According to r2SCAN shifted to the HSE06 gap, Li2Zr2CoIrSn2 [P-4m2] has a calculated optical absorption onset relative to Eg of 0.57 eV, a photon energy at which the direct absorption coefficient reaches 10 μm⁻¹ of 2.17 eV, an α at 589 nm (direct transitions only) of 4.2 per μm and an ideal PCE at 0.5 μm absorber thickness (direct transitions only) of 15.3 %.